Computed values

Ge3AsTe4 (space group No. 44); r²SCAN+rVV10; net magnetic moment 0.00 μB/formula unit
CrRh4NiAl2 intermetallic (space group No. 123); TASK (remark: another spin order may be lower); total spin moment 5.15 μB per formula unit
InVO4 (space group Pban); r2SCAN meta-GGA; net moment per formula unit 0.00 μB
Sr2CoO4 (space group I4/mmm); DFT (PBEsol) (remark: the magnetic order is undecided); total spin moment 2.0 μB/formula unit
Li9Mg2CoO3 (space group P-3m1); DFT (PBEsol) (remark: another spin order may be lower); total spin moment 0.90 μB/formula unit
Ba2VB2O6 (space group No. 12); r²SCAN+U; total spin moment 0.00 μB per formula unit
Ba6In7O16 (barium indium oxide) (space group No. 220); r2SCAN meta-GGA; net moment per formula unit 0.00 μB
VCuO3F (space group No. 2); r2SCAN meta-GGA; magnetic moment 0.00 μB/formula unit
Ba2LuOsO6 (space group Fm-3m); r2SCAN meta-GGA; total magnetic moment per formula unit 0.00 μB
CuPS (space group Pnma); r2SCAN meta-GGA; total spin moment 0.00 μB per formula unit
FeLi2SiO4 (space group No. 13); r²SCAN+U; net magnetic moment 0.00 μB/formula unit
Na2CoSnO4 (sodium cobalt tin oxide) (space group No. 10); HSE06 hybrid DFT (remark: another spin order may be lower); total spin moment 3.00 μB per formula unit
SrRu3Sb3 (strontium ruthenium antimonide) (space group No. 176); r2SCAN meta-GGA; net moment 0.00 μB/formula unit
Ti3HgO (space group Pm-3m); DFT (PBEsol); net moment 0.00 μB/formula unit
Tl4SnS3 (space group P4/ncc); r²SCAN+rVV10; total spin moment 0.00 μB per formula unit
Mo2Mn4Ga3C3 (molybdenum manganese gallium carbide) (space group No. 63); r2SCAN meta-GGA; net magnetic moment 11.42 μB per formula unit